With r²SCAN, we obtain for CuAu-ordered InGaSb2 a unit cell volume of 128.0 Å³ and a number of formula units Z of 1. Calculations on BaCaHfSnO6 in F-43m with MACE-MPA-0+D3(BJ) (machine-learned potential) yield a unit cell volume (40 atoms) of 557.0 Å³ and a volume per atom of 13.93 Å³. With DFT-LDA, we obtain for AlB3N4 in P-6m2 a unit cell volume (8 atoms) of 80.06 Å³ and a volume per atom of 10.01 Å³. With r²SCAN, we obtain for Mg2GeSi2O8 in C2/m a unit cell volume of 271.0 Å³ and a number of formula units Z of 2. Calculations on RhCo3Ag in R3m with BEEF-vdW yield a unit cell volume (hexagonal axes, Z = 3) of 200.8 Å³ and a volume per atom of 13.39 Å³. With MACE-MPA-0 (machine-learned potential), we obtain for Ti in Fm-3m a unit cell volume (4 atoms) of 69.56 Å³. Calculations on Bi4P in I4/mmm with PET-OMAD-S (machine-learned potential) (remark: doubtful: it relaxed to a cell whose proportions differ from the given one's by over 8%) yield a unit cell volume of 268.1 Å³ and a number of formula units Z of 2. With GGA-PBEsol, we obtain for TiNb3Ru8Al4 in R-3m a unit cell volume (hexagonal axes) of 680.8 Å³ and a number of formula units Z of 3. Calculations on SrPbBi2 in P4/mmm with HSE yield a unit cell volume of 128.0 Å³, a number of atoms in the cell of 4 and a volume per atom of 32.01 Å³. With PET-MAD-S 1.6 (machine-learned potential), we obtain for Rb4IBr3F4 in Amm2 a unit cell volume (Z = 2) of 662.4 Å³. With mBEEF, we obtain for Ti2HfVN4 in R3m a unit cell volume (hexagonal axes) of 233.8 Å³, a number of atoms in the cell of 24 and a volume per atom of 9.742 Å³. With r²SCAN, we obtain for Sr3PdZn3 in C2/m a unit cell volume (Z = 4) of 770.0 Å³ and a volume per atom of 27.50 Å³. Calculations on CdY2ScC in P4/mmm with GGA-PBEsol yield a unit cell volume (5 atoms) of 107.5 Å³ and a volume per atom of 21.51 Å³. Calculations on NaH4BO4 in I41/a with r2SCAN+rVV10 yield a unit cell volume of 305.2 Å³ and a number of atoms in the cell of 40. With r²SCAN, we obtain for BeCO3 in P4122 a unit cell volume of 202.2 Å³ and a number of atoms in the cell of 20. Calculations on PdPt2NiGe2 in P3m1 with DFT-LDA yield a unit cell volume (Z = 1) of 87.09 Å³. With r²SCAN, we obtain for Zr4SiC2 in P63/mmc a unit cell volume of 233.8 Å³, a number of atoms in the cell of 14 and a volume per atom of 16.70 Å³. Calculations on ScVO4 in P2/c with HSE yield a unit cell volume of 122.7 Å³ and a number of atoms in the cell of 12. With GGA-PBEsol, we obtain for ordered Sc0.5In0.5N in R-3m a unit cell volume (hexagonal axes, 12 atoms) of 143.9 Å³. With r2SCAN+rVV10, we obtain for SiAs2S5 in C2 a unit cell volume of 439.0 Å³ and a number of atoms in the cell of 16. With r2SCAN+U, we obtain for Li4FeCr3O8 in P-4m2 a unit cell volume of 137.9 Å³ and a number of formula units Z of 1. Calculations on Mg2Cd2TeSe3 in C2 with r2SCAN+rVV10 yield a unit cell volume of 459.4 Å³ and a number of formula units Z of 2. With r²SCAN, we obtain for Fe5Ge2 in Ibam (remark: doubtful: it relaxed to a cell whose proportions differ from the given one's by over 8%) a unit cell volume (28 atoms) of 357.6 Å³ and a volume per atom of 12.77 Å³. Calculations on Sr3NiN2O in P4/mmm with GGA-PBEsol yield a unit cell volume (7 atoms) of 122.5 Å³ and a volume per atom of 17.50 Å³.